Simulation summary

Task: estimate the HSE06 result for InCdAs<sub>2</sub> [P2/m, no. 10].
Answer: unit-cell volume 97.59 Å³, number of atoms in the cell 4 and volume per atom 24.40 Å³

Q: What does r2SCAN give for Ra2SrPtO6 [Fm-3m]?
A: The unit-cell volume is 647.8 Å³ and the number of atoms in the cell is 40.

Task: estimate the TM result for In<sub>3</sub>Al<sub>2</sub>P<sub>3</sub>Sb<sub>2</sub> [Imm2, no. 44].
Answer: unit-cell volume 529.6 Å³, number of formula units Z 2 and volume per atom 26.48 Å³

Task: estimate the LDA result for Si-II.
Answer: unit-cell volume (4 atoms) 59.66 Å³

Task: estimate the r2SCAN result for TaMn<sub>4</sub>Ru [F-43m, no. 216].
Answer: unit-cell volume (24 atoms) 291.4 Å³ and volume per atom 12.14 Å³

Task: estimate the PET-OMat-S (machine-learned potential) result for In<sub>3</sub>PO<sub>7</sub> [R3m, no. 160].
Answer: unit-cell volume (hexagonal axes, 33 atoms) 477.6 Å³

Task: estimate the r2SCAN result for ordered In<sub>0.75</sub>Al<sub>0.25</sub>P [P-43m, no. 215].
Answer: unit-cell volume (8 atoms) 194.4 Å³

Q: What does PBEsol give for BaPbPtO<sub>3</sub> [C2/m, no. 12]?
A: The unit-cell volume (Z = 4) is 395.2 Å³ and the volume per atom is 16.47 Å³.